Simulation summary

r2SCAN gives YSc2N (yttrium scandium nitride) (P6_3/mmc, no. 194) a total magnetization per formula unit of 0.00 μ_B.
r2SCAN gives antimony telluroiodide (C2/m, no. 12) a total spin moment per formula unit of 0.00 μB.
r2SCAN gives TiBeSi (titanium beryllium silicide) (P-6m2, no. 187) a total magnetic moment of 0.00 μB/formula unit.
r2SCAN gives Zr3Ru12AlC4 (zirconium ruthenium aluminum carbide) (Cmmm, no. 65) a magnetic moment per formula unit of 0.00 μB.
r2SCAN gives Mo4As3 (molybdenum arsenide) (C2/m, no. 12) a total magnetic moment per formula unit of 0.00 μB.
r2SCAN+rVV10 gives MnUF6 (manganese uranium fluoride) (R-3, no. 148) a magnetic moment per formula unit of 7.00 μB.
PBEsol predicts that V2SiAs (P-6m2, no. 187) has a total magnetic moment of 0.00 μB per formula unit.
r2SCAN gives MnAgF6 (manganese silver fluoride) (R-3, no. 148) (remark: doubtful; another spin order may be lower) a magnetic moment per formula unit of 2.0 μB.
r2SCAN+rVV10 predicts that ZrOsH3 (zirconium osmium hydride) (Cmcm, no. 63) has a magnetic moment of 0.00 μB per formula unit.
r2SCAN+rVV10 gives Sr3IrI3 (strontium iridium iodide) (I4_132, no. 214) a total magnetization per formula unit of 0.00 μ_B.
r2SCAN predicts that Ac4As3S (Cmmm, no. 65) has a total magnetization per formula unit of 0.00 μ_B.
r2SCAN predicts that Zr4C3N (Pm-3m, no. 221) has a magnetic moment of 0.00 μB/formula unit.